First-principles data

r²SCAN run on MgZn3Se4 (I-42m) finished: total spin moment = 0.00 μB/formula unit
r²SCAN run on NbMnNi14 (P4/mmm) finished: total spin moment = 11.06 μB/formula unit
HSE06+D3 run on BaCdOTe (P4/nmm) finished: total spin moment = 0.00 μB/formula unit
r²SCAN run on La3GdO4Cl4 (Pmm2) finished: total spin moment = 0.00 μB/formula unit
HSE run on CoPdNi2 (P3m1) (remark: doubtful: the cells may be in different spin or electronic states, so their differences needn't come from the stated change; another spin order may be lower) finished: total spin moment = 3.78 μB/formula unit
GGA-PBEsol run on SrTiO2 (R3m) (remark: another spin order may be lower) finished: total spin moment = 1.0 μB/formula unit
r²SCAN run on LiPdH3 (Pm-3m) finished: total spin moment = 0.00 μB/formula unit
r²SCAN+U run on Sr3Mn2NbO9 (P-3m1) finished: total spin moment = 0.00 μB/formula unit
r²SCAN run on Ca2Ni3RhSn4 (P-4m2) finished: total spin moment = 0.41 μB/formula unit
GGA-PBE run on V2RhPd2Sn (P-3m1) (remark: another spin order may be lower) finished: total spin moment = 4.15 μB/formula unit
GGA-PBE run on RuFeCS (Pmn2_1) (remark: another spin order may be lower) finished: total spin moment = 0.68 μB/formula unit
r²SCAN run on Li2Tc4O9 (P-3c1) finished: total spin moment = 0.00 μB/formula unit